{"compound": "Sr7Mn4O15", "space_group": "P2_1/c", "method": "r2SCAN+U", "total magnetic moment per formula unit [μB]": 0.00}
{"compound": "PdSiBr7", "space_group": "P-1", "method": "r2SCAN+rVV10", "total spin moment [μB/formula unit]": 0.00}
{"compound": "Cr3Sn2Se8", "space_group": "C2/m", "method": "r2SCAN meta-GGA", "total magnetic moment per formula unit [μB]": 0.00}
{"compound": "Ni5Cu7", "space_group": "Cmmm", "method": "optB88-vdW", "magnetic moment [μB/formula unit]": 1.05}